Computed values

| formula | space group | method | result |
|---|---|---|---|
| monoclinic CsNaSr$_{6}$Nb$_{16}$O$_{32}$ | No. 6 | DFT-r2SCAN | unit cell volume 768.3 Å³; number of formula units Z 1 |
| rhombohedral GaCuOS | No. 166 | DFT-r2SCAN | unit-cell volume (hexagonal axes, 24 atoms) 307.0 Å³; volume per atom 12.79 Å³ |